First-principles data

Rb3NaTe2 in Ibam by r²SCAN+rVV10 → unit cell volume 1013 Å³, number of formula units Z 4
LiVOsSi in F-43m by PET-MAD-S 1.6 (machine-learned potential) → unit cell volume 199.8 Å³, number of atoms in the cell 16, volume per atom 12.49 Å³
TiWRu2 in P4/mmm by PET-OMat-S (machine-learned potential) → unit cell volume 59.13 Å³, number of atoms in the cell 4
Na2PtC2 in P-3m1 by CHGNet 0.3.0+D3(BJ) (machine-learned potential) → unit cell volume (Z = 1) 89.99 Å³
La6RhIr2 in C2/c by r²SCAN → unit cell volume (36 atoms) 1194 Å³
Rb2CuCl3F in Amm2 by r²SCAN+rVV10 → unit cell volume (14 atoms) 383.9 Å³, volume per atom 27.42 Å³
ZnSb2O6 in P42/mnm by vdW-DF3-opt2 → unit cell volume 208.4 Å³, number of formula units Z 2
La2SbSe in R-3m by r²SCAN → unit cell volume (hexagonal axes, 12 atoms) 382.1 Å³, volume per atom 31.84 Å³
Ba2Si3 in Imm2 by PBEsol → unit cell volume (Z = 2) 295.6 Å³, volume per atom 29.56 Å³
CaPt2Be2 in I4/mmm by r²SCAN → unit cell volume 155.6 Å³, number of formula units Z 2
Ba16Co15TiO48 in P-1 by r²SCAN+U → unit cell volume 1074 Å³, number of atoms in the cell 80
SrZn2F6 in C2/m by r²SCAN → unit cell volume 263.3 Å³, number of atoms in the cell 18, volume per atom 14.63 Å³